DFT results

Within r2SCAN, intermetallic Rh₄Ir₅ (space group Immm, No. 71) is found to have a Fermi-level density of states of 0.95 per eV per atom.
copper magnesium indium sulfide (CuMg₂InS₄) (space group I4̄2m, No. 121) was studied in r2SCAN, where its K/μ equals 2.83, its longitudinal wave velocity equals 5.36 km s⁻¹, its speed of sound (transverse waves) equals 2.63 km s⁻¹, its vm equals 2.95 km s⁻¹, its Debye temp. equals 314 K and its minimum lattice thermal conductivity κ_min equals 0.75 W/mK.
PaI₄F (space group I4/m, No. 87) was studied in r2SCAN+rVV10 shifted to the HSE06 gap, where its theoretical optical absorption onset relative to Eg equals 0.20 eV, its photon energy hν at the 10 per micron onset of direct absorption equals 2.72 eV, its α_direct at λ = 589 nm equals 0.00 per μm and its ideal PCE at 0.5 μm absorber thickness (direct transitions only) equals 10.3 %.
MnCoFe₂Pt₄Pd₂Ni₂ (space group Pm, No. 6) was studied in MACE-MPA-0 (machine-learned potential), where its polycrystalline shear wave velocity equals 2.350 km s⁻¹ and its Debye temperature derived from elastic moduli equals 325.8 K.
Within r2SCAN+rVV10, C₆O₃N₆ (space group P2₁, No. 4) is found to have a self-trapped hole level depth of 0.40 eV and a self-trapping energy for holes of 0.14 eV.
intermetallic VMoFe₂ (space group P4/mmm, No. 123) was studied in r2SCAN, where its ΔHf equals 0.07 eV/atom.
TiSeTe (space group F4̄3m, No. 216) was studied in r2SCAN, where its atomic volume equals 25.9 Å³ per atom.
Within r2SCAN, intermetallic TiVNi (space group P4/nmm, No. 129) is found to have a free-carrier plasma frequency of 3.40 eV, a Fermi velocity vF (rms) of 2.64 ×10⁵ m/s, a ρλ of 12.3 ×10⁻¹⁶ Ω m², a lowest plasma frequency ωp of 3.07 eV, a plasma frequency along the direction where it is highest of 3.56 eV and a ρ × λ (best axis) of 10.9 ×10⁻¹⁶ Ω m².
The point defect Mo_{Re} in rubidium sodium rhenium oxide (Rb₂Na₃ReO₆) (space group C2/m, No. 12) was studied in HSE06 (remark: further charges may be stable), where its ε(+1/0) − Ev equals 1.70 eV, its Ec − ε(+1/0) equals 1.84 eV, its ε(0/-1) − Ev equals 1.72 eV and its Ec − ε(0/-1) equals 1.82 eV.
Within r2SCAN, sodium chromium neptunium selenide (Na₂CrNpSe₄) (space group P2/m, No. 10) is found to have a ΔHf of -1.38 eV/atom.
PrAuPb (space group P63/mmc) was studied in r2SCAN, where its width of the energy range where the principal components of Re ε differ in sign equals 0.00 eV and its average interband contribution to Im(ε) in the 800–2500 nm range equals 41.
Within r2SCAN, uranium iridium silicide (UIrSi₃) (space group I4mm, No. 107) is found to have a largest on-site spin moment (sphere-integrated) of 2.37 μB.
Within r2SCAN, CuSeO₄ (space group P2₁/m, No. 11) (at 600 K) is found to have a size of cubic forces relative to harmonic forces in per cent for classical thermal motion of 23, a percentage contribution of four-phonon processes to the scattering of heat-carrying phonons of 25 and a tunnelling contribution as a percentage of thermal conductivity of 23.
Within PET-OMAD-S (machine-learned potential), zinc tin arsenide (ZnSnAs₂) (space group Amm2, No. 38) is found to have a compression modulus of 56 GPa.
Within r2SCAN, intermetallic HfIrIn (space group P6̄2m, No. 189) is found to have a partial DOS of Hf 5d states at EF per eV and Hf atom of 0.32, a partial DOS of Ir 5d states at EF per eV and Ir atom of 0.33, a partial DOS of In 5s states at EF per eV and In atom of 0.011 and a partial DOS of In 5p states at EF per eV and In atom of 0.21.
Within r2SCAN+rVV10 shifted to the HSE06 gap, yttrium copper tin selenide (YCuSnSe₃) (space group P2₁/m, No. 11) is found to have a theoretical optical absorption onset relative to Eg of 0.47 eV, a photon energy hν at the 10 per micron onset of direct absorption of 2.50 eV, an α_direct at λ = 589 nm of 0.82 per μm and an ideal PCE at 0.5 μm absorber thickness (direct transitions only) of 17.7 %.